Calculated properties

At the r²SCAN level, MoGeSi [I4mm] shows a density of 7.67 g/cm³, an energy above competing phases of 58 meV/atom, a cohesive energy of 4.98 eV/atom and a states at Fermi level of 0.07 per eV per atom.
At the r²SCAN level, Nb₂BAs [P6₃/mmc] shows a density of 7.57 g/cm³, an energy above competing phases of 22 meV/atom, a cohesive energy of 6.28 eV/atom and a states at Fermi level of 0.29 per eV per atom.